- Zr16N17 in P-3m1: r2SCAN conventional cell volume 411.5 Å³, number of formula units Z 1, volume per atom 12.47 Å³
- ordered Sc0.5Al0.5N in R-3m: MACE-MPA-0+D3(BJ) (machine-learned potential) conventional cell volume (hexagonal axes) 116.8 Å³, number of atoms in the cell 12, volume per atom 9.731 Å³
- ZnBeTe2 in I-42d: HSEsol conventional cell volume (16 atoms) 395.8 Å³
- Hg2TeS in P-4m2: LDA conventional cell volume 115.1 Å³, number of atoms in the cell 4